First-principles data

- Mg3SSe2 [Imm2], point defect Cu_Mg (next to 1 S and 3 Se), substituted fraction x = 1/15: GGA-PBEsol maximum atom-resolved spin moment 0.325 μB
- PrBiTe2Cl2 [P4mm], [110] axis strained uniaxially by +0.5%: PBE+D3(BJ) maximum atom-resolved spin moment 1.940 μB
- V2WO8 [Cm]: PBE+U maximum atom-resolved spin moment 0.000 μB
- H2InCrO4 [Pm]: AM05 maximum atom-resolved spin moment 2.418 μB
- Ba2NbRuO6 [Fm-3m]: GGA-PBE maximum atom-resolved spin moment 0.602 μB
- schiavinatoite (BNbO4), point defect W_Nb, substituted fraction x = 1/6: DFT-LDA (remark: doubtful) maximum atom-resolved spin moment 0.537 μB
- Na3Mn2VO8 [P-3m1]: r2SCAN meta-GGA maximum atom-resolved spin moment 2.600 μB
- titanium(II) bromide [Fm-3m]: DFT-LDA maximum atom-resolved spin moment 1.414 μB
- Li2FeO2F [P-3m1]: r2SCAN meta-GGA maximum atom-resolved spin moment 4.120 μB
- PbSnTe2 [R-3m], point defect Sn_Te⁰, cell size N_atoms = 28: GGA-PBEsol maximum atom-resolved spin moment 0.009 μB
- BaB2VO6 [R-3]: r2SCAN meta-GGA maximum atom-resolved spin moment 1.020 μB
- Cr4Pt2B [Fd-3m]: GGA-PBE maximum atom-resolved spin moment 2.150 μB